tetragonal Zn<sub>2</sub>SnSe<sub>4</sub> (space group I-4, tetragonal); r²SCAN+rVV10 shifted to the HSE06 gap; theoretical offset of the absorption onset above the band gap: 0.05 eV; E<sub>onset</sub> (direct absorption, α = 10/μm): 2.71 eV; direct absorption coefficient at 589 nm: 3.6 per μm; maximum theoretical PV efficiency for a 0.5-micrometer-thick absorber (direct absorption only): 25.3 %
SrSn2Se3 (space group P-3m1); r²SCAN+rVV10 shifted to the HSE06 gap; theoretical offset of the absorption onset above the band gap: 0.52 eV; E<sub>onset</sub> (direct absorption, α = 10/μm): 2.01 eV; direct absorption coefficient at 589 nm: 13 per μm; maximum theoretical PV efficiency for a 0.5-micrometer-thick absorber (direct absorption only): 18.1 %
orthorhombic Bi<sub>2</sub>OSe<sub>2</sub> (space group Ibam, orthorhombic); r²SCAN shifted to the HSE06 gap + SOC; theoretical offset of the absorption onset above the band gap: 0.10 eV; E<sub>onset</sub> (direct absorption, α = 10/μm): 1.63 eV; direct absorption coefficient at 589 nm: 37 per μm; maximum theoretical PV efficiency for a 0.5-micrometer-thick absorber (direct absorption only): 29.8 %
triclinic K<sub>2</sub>AgClF<sub>6</sub> (space group P-1, triclinic); r²SCAN shifted to the HSE06 gap; theoretical offset of the absorption onset above the band gap: 0.23 eV; E<sub>onset</sub> (direct absorption, α = 10/μm): 4.87 eV; direct absorption coefficient at 589 nm: 0.00 per μm; maximum theoretical PV efficiency for a 0.5-micrometer-thick absorber (direct absorption only): 2.9 %
LiBa3US6 (space group R-3c); r²SCAN+rVV10 shifted to the HSE06 gap; theoretical offset of the absorption onset above the band gap: 0.48 eV; E<sub>onset</sub> (direct absorption, α = 10/μm): 3.47 eV; direct absorption coefficient at 589 nm: 0.00 per μm; maximum theoretical PV efficiency for a 0.5-micrometer-thick absorber (direct absorption only): 2.7 %
orthorhombic YMnAlS<sub>4</sub> (space group Imma, orthorhombic); r²SCAN shifted to the HSE06 gap; theoretical offset of the absorption onset above the band gap: 1.03 eV; E<sub>onset</sub> (direct absorption, α = 10/μm): 3.52 eV; direct absorption coefficient at 589 nm: 0.16 per μm; maximum theoretical PV efficiency for a 0.5-micrometer-thick absorber (direct absorption only): 8.4 %
RbK3(O2)4 (space group I4/mmm); r²SCAN shifted to the HSE06 gap; theoretical offset of the absorption onset above the band gap: 0.33 eV; E<sub>onset</sub> (direct absorption, α = 10/μm): 2.68 eV; direct absorption coefficient at 589 nm: 0.00 per μm; maximum theoretical PV efficiency for a 0.5-micrometer-thick absorber (direct absorption only): 10.3 %
monoclinic Ba<sub>2</sub>Np<sub>3</sub>Se<sub>8</sub> (space group C2/m, monoclinic); r²SCAN+rVV10 shifted to the HSE06 gap; theoretical offset of the absorption onset above the band gap: 0.07 eV; E<sub>onset</sub> (direct absorption, α = 10/μm): 2.30 eV; direct absorption coefficient at 589 nm: 2.7 per μm; maximum theoretical PV efficiency for a 0.5-micrometer-thick absorber (direct absorption only): 22.1 %
Sr2Ru3O8 (space group C2/m); r²SCAN shifted to the HSE06 gap; theoretical offset of the absorption onset above the band gap: 0.08 eV; maximum theoretical PV efficiency for a 0.5-micrometer-thick absorber (direct absorption only): 22.2 %
monoclinic C<sub>14</sub>H<sub>12</sub>B<sub>2</sub>O<sub>4</sub> (space group P2<sub>1</sub>/c, monoclinic); r²SCAN+rVV10 shifted to the HSE06 gap; theoretical offset of the absorption onset above the band gap: 0.18 eV; E<sub>onset</sub> (direct absorption, α = 10/μm): 3.41 eV; direct absorption coefficient at 589 nm: 0.00 per μm; maximum theoretical PV efficiency for a 0.5-micrometer-thick absorber (direct absorption only): 1.5 %
monoclinic Ba<sub>3</sub>Cr<sub>2</sub>O<sub>8</sub> (space group Cc, monoclinic); r²SCAN+U shifted to the HSE06 gap; theoretical offset of the absorption onset above the band gap: 0.01 eV; E<sub>onset</sub> (direct absorption, α = 10/μm): 2.48 eV; direct absorption coefficient at 589 nm: 0.00 per μm; maximum theoretical PV efficiency for a 0.5-micrometer-thick absorber (direct absorption only): 10.9 %
trigonal WMo<sub>2</sub>Te<sub>2</sub>Se<sub>4</sub> (space group P3m1, trigonal); r²SCAN+rVV10 shifted to the HSE06 gap; theoretical offset of the absorption onset above the band gap: 0.65 eV; E<sub>onset</sub> (direct absorption, α = 10/μm): 1.69 eV; direct absorption coefficient at 589 nm: 17 per μm; maximum theoretical PV efficiency for a 0.5-micrometer-thick absorber (direct absorption only): 14.6 %
tetragonal Cu<sub>2</sub>MnSnTe<sub>4</sub> (space group I-42m, tetragonal); r²SCAN+rVV10 shifted to the HSE06 gap; theoretical offset of the absorption onset above the band gap: 0.04 eV; E<sub>onset</sub> (direct absorption, α = 10/μm): 1.33 eV; direct absorption coefficient at 589 nm: 19 per μm; maximum theoretical PV efficiency for a 0.5-micrometer-thick absorber (direct absorption only): 25.4 %
triclinic RbNa<sub>2</sub>MnCl<sub>6</sub> (space group P1, triclinic); r²SCAN+U+rVV10 shifted to the HSE06 gap; theoretical offset of the absorption onset above the band gap: 0.07 eV; E<sub>onset</sub> (direct absorption, α = 10/μm): 2.69 eV; direct absorption coefficient at 589 nm: 0.00 per μm; maximum theoretical PV efficiency for a 0.5-micrometer-thick absorber (direct absorption only): 17.0 %
V9O21(PO4) (space group I-4); r²SCAN shifted to the HSE06 gap; theoretical offset of the absorption onset above the band gap: 0.49 eV; E<sub>onset</sub> (direct absorption, α = 10/μm): 2.81 eV; direct absorption coefficient at 589 nm: 0.00 per μm; maximum theoretical PV efficiency for a 0.5-micrometer-thick absorber (direct absorption only): 12.0 %
monoclinic Ca₂RhSnO₆ (space group #14); r²SCAN shifted to the HSE06 gap; theoretical offset of the absorption onset above the band gap: 0.05 eV; E<sub>onset</sub> (direct absorption, α = 10/μm): 1.81 eV; direct absorption coefficient at 589 nm: 44 per μm; maximum theoretical PV efficiency for a 0.5-micrometer-thick absorber (direct absorption only): 24.3 %